| crystal | space group | functional | crystallographic density D_x [g/cm3] | energy relative to the most stable decomposition products [meV per atom] | cohesive energy [eV atom⁻¹] |
|---|---|---|---|---|---|
| Ag2 Cd1 S4 Si1 | I-42m | r²SCAN | 4.51 | 14 | 3.47 |
| B1 Be1 Ga1 O4 | R-3 | r²SCAN | 4.12 | 65 | 5.92 |